Simulation summary

[r2SCAN] Al₅Mn (No. 51): mean Bader charge (Mn) = -1.65 e, mean Bader charge (Al) = 0.33 e
[r²SCAN+rVV10 and r²SCAN] Ba₄OPSb (No. 107) (remark: signs depend on the cell's orientation): piezoelectric stress coefficient (e15) = -0.01 C/m², piezoelectric stress coefficient (e31) = -0.06 C/m², piezoelectric stress coefficient (e33) = 0.31 C/m²
[r²SCAN+rVV10] CdC₄N₂H₄Cl₂ (No. 12): elastic constant (C11) = 37.1 GPa, elastic constant (C12) = 6.3 GPa, elastic constant (C13) = 16.0 GPa, elastic constant (C22) = 96.9 GPa, elastic constant (C23) = 9.1 GPa, elastic constant (C33) = 40.2 GPa
[r2SCAN] Ba₂O₆SrTe (No. 148): density = 6.12 g/cm³
[r²SCAN with HSE06 band edges] Bi₃InMo₂O₁₂ (No. 15), Bi vacancy defect, 4e site at (0, 0.16, 0.25), most favorable growth conditions for the defect: formation energy with Fermi level at valence band top (charge +3) = 3.42 eV, formation energy with Fermi level at valence band top (charge +2) = 3.04 eV, formation energy with Fermi level at valence band top (charge +1) = 3.18 eV, formation energy with Fermi level at valence band top (charge 0) = 4.33 eV, formation energy with Fermi level at valence band top (charge -3) = 8.63 eV
[r2SCAN] RbBeInF4 (P21/m): mean electron mass = 0.95 m_e
[r²SCAN+rVV10] Cl₄F₂Rb₂Zr (No. 12): quadrupole coupling size (Zr) = 70.9 MHz, highest NQR line (Zr) = 21.3 MHz, field gradient Vzz (Cl) = 5.83 ×10²¹ V/m², field gradient's asymmetry (Cl) = 0.50, quadrupole coupling size (Cl) = 11.5 MHz, highest NQR line (Cl) = 6.00 MHz
[HSE12s] NScTi (No. 187), in the ScZrN lattice: density of states within about 0.2 eV of the Fermi level = 0.365 states/eV per atom
[r2SCAN] GaGe₂LaPd (No. 119): energy of formation = -0.69 eV/atom
[r²SCAN+rVV10] KN₃O₃Pa₂Th(0 0 1) (No. 12): surface ionization energy = 1.08 eV
[r²SCAN+rVV10] C₈H₁₃CdCl₂N₅O₄ (No. 2): electrons per atom (filled shells, N 2p) = 3.6, band centre from the valence band top (filled shells, N 2p) = -5.14 eV, electrons per atom (filled shells, H 1s) = 0.6, band centre from the valence band top (filled shells, H 1s) = -6.44 eV, electrons per atom (filled shells, Cl 3p) = 5.7, band centre from the valence band top (filled shells, Cl 3p) = -1.76 eV
[PET-OMat-S (machine-learned potential)] Ni₂TiZn (No. 123): bulk modulus = 150 GPa
[r2SCAN] MgRh4Zn2Si (P4/mmm): resistivity rise at 300 K = 0.37 % per K, resistivity at 77 K = 0.63 μΩ cm, resistivity of 8nm wire along best of three axes at 300 K = 18 μΩ cm, current weighted mean free path at 300 K = 28 nm, Drude lifetime at 300 K = 33 fs, electronic thermal conductivity by Wiedemann Franz at 300 K = 160 W/(m K)
[r²SCAN+U shifted to the HSE06 gap] 3R-AgFeO₂: theoretical onset above band gap = 0.40 eV, onset of direct absorption at 10 per μm = 2.98 eV, direct absorption at 589 nm = 0.00 per μm, efficiency of an ideal solar cell 0.5 μm thick by direct absorption = 6.2 %
[r2SCAN] Ga₂RhY (No. 63): shear modulus = 27.5 GPa, Young's modulus = 76.0 GPa, Poisson ratio = 0.38, density = 7.61 g/cm³, hydrostatic bulk modulus = 102 GPa, universal anisotropy index = 8.4
[r²SCAN with HSE06 band edges] double perovskite Ba2MgWO6 (Fm-3m), interstitial H, in the growth that favours it most (remark: further charges may be stable): formation energy with Fermi level at valence band top (charge +1) = -1.48 eV, formation energy with Fermi level at valence band top (charge 0) = 1.98 eV